According to r2SCAN+rVV10, Bi2Sn2Sc5 (Cmce) has a volume of the unit cell of 880.9 Å³, a number of atoms in the cell of 36 and a volume per atom of 24.47 Å³.
At the r2SCAN+rVV10 level, Ge3Bi2Te6 (R-3m) shows a cell volume V (hexagonal axes) of 997.2 Å³, a number of atoms in the cell of 33 and a volume per atom of 30.22 Å³.
According to DFT-PBEsol, PtLi2O2 (Immm) has a unit cell volume (Z = 2) of 103.8 Å³.
At the r2SCAN+rVV10 level, In2ZnAg2S5 (C222_1) shows a cell volume V of 926.4 Å³, a number of atoms in the cell of 40 and a volume per atom of 23.16 Å³.
According to GFN1-xTB (tight binding), Ga3AlIn2P4As2 (C2) has a cell volume (24 atoms) of 564.8 Å³.
At the DFT (r2SCAN) level, Ru8La3B6 (Fmmm) shows a unit-cell volume of 954.0 Å³ and a number of formula units Z of 4.
According to PBEsol+D3, CaOCl (C2/m) has a cell volume V of 221.3 Å³, a number of atoms in the cell of 12 and a volume per atom of 18.44 Å³.
According to MACE-MPA-0 (machine-learned potential), wilkmanite (Ni3Se4) (C2/m) has a cell volume of 237.5 Å³, a number of formula units Z of 2 and a volume per atom of 16.97 Å³.
At the r2SCAN+rVV10 level, CuPb2TeO6 (I4/m) shows a unit cell volume (20 atoms) of 255.5 Å³ and a volume per atom of 12.78 Å³.
According to TPSS, AlNiZnHf (F-43m) has a conventional cell volume of 234.6 Å³, a number of formula units Z of 4 and a volume per atom of 14.66 Å³.
At the DFT-PBEsol level, 2H-CuInO2 shows a volume of the conventional unit cell (Z = 2) of 109.5 Å³.
At the DFT-PBE level, PdTe2 (P-3m1) shows a unit cell volume of 76.21 Å³ and a number of atoms in the cell of 3.
At the DFT (r2SCAN) level, In2CF2 (P-3m1) shows a conventional cell volume of 65.73 Å³ and a number of atoms in the cell of 5.
At the DFT-PBEsol level, Cu2Ti (Cmcm) shows a unit cell volume of 154.1 Å³, a number of formula units Z of 4 and a volume per atom of 12.84 Å³.
At the hybrid DFT (HSE06) level, ThCdF6 (Fm-3m) shows a cell volume (32 atoms) of 712.1 Å³ and a volume per atom of 22.25 Å³.
According to DFT (r2SCAN), K2SiSe3 (C2/m) has a conventional cell volume (Z = 4) of 747.6 Å³.
At the EAM (force field) level, Ni2Ta3 (I4/mmm) shows a unit cell volume of 150.7 Å³ and a number of formula units Z of 2.
At the BLYP level, PbSc3 (I4/mmm) shows a volume of the conventional unit cell (Z = 2) of 198.4 Å³ and a volume per atom of 24.80 Å³.
According to r2SCAN+rVV10, Sn2InGe4Te8 (P-1) has a conventional cell volume of 472.3 Å³ and a number of formula units Z of 1.
According to hybrid DFT (HSE06), GaIn4N5 (Imm2) has a unit cell volume of 291.5 Å³ and a number of formula units Z of 2.
According to DFT (r2SCAN), Mo2La2C3 (P2_1/c) has a unit cell volume of 458.9 Å³, a number of atoms in the cell of 28 and a volume per atom of 16.39 Å³.
According to MACE-MPA-0 (machine-learned potential), Sr2HfSnO6 (P4/m) has a unit-cell volume (10 atoms) of 138.2 Å³.
According to DFT (r2SCAN), Zn2Ca3Ba (P4mm) has a unit cell volume of 199.1 Å³, a number of formula units Z of 1 and a volume per atom of 33.19 Å³.
At the DFT-PBEsol level, HgBe3Te2S2 (Cmm2) shows a cell volume V of 328.6 Å³ and a number of atoms in the cell of 16.